Simulation summary

r2SCAN meta-GGA run on MgZr3Co8 (R3m) finished: plasma frequency = 2.78 eV, rms Fermi velocity = 1.99 ×10⁵ m/s, resistivity times mean free path = 16.0 ×10⁻¹⁶ Ω m², lowest plasma frequency = 2.65 eV, highest plasma frequency = 2.84 eV, resistivity times mean free path along best axis = 15.3 ×10⁻¹⁶ Ω m²
r2SCAN meta-GGA run on Sr2Sn3 (Immm) finished: plasma frequency = 4.90 eV, rms Fermi velocity = 8.18 ×10⁵ m/s, resistivity times mean free path = 17.8 ×10⁻¹⁶ Ω m², lowest plasma frequency = 1.52 eV, highest plasma frequency = 7.26 eV, resistivity times mean free path along best axis = 8.91 ×10⁻¹⁶ Ω m²
r2SCAN meta-GGA run on SrPd3Au9 (C2/m) finished: plasma frequency = 4.70 eV, rms Fermi velocity = 6.97 ×10⁵ m/s, resistivity times mean free path = 16.6 ×10⁻¹⁶ Ω m², lowest plasma frequency = 4.13 eV, highest plasma frequency = 5.06 eV, resistivity times mean free path along best axis = 15.0 ×10⁻¹⁶ Ω m²
r2SCAN meta-GGA run on Y2MgNi (P4/mmm) finished: plasma frequency = 4.07 eV, rms Fermi velocity = 4.68 ×10⁵ m/s, resistivity times mean free path = 14.7 ×10⁻¹⁶ Ω m², lowest plasma frequency = 3.23 eV, highest plasma frequency = 4.44 eV, resistivity times mean free path along best axis = 13.2 ×10⁻¹⁶ Ω m²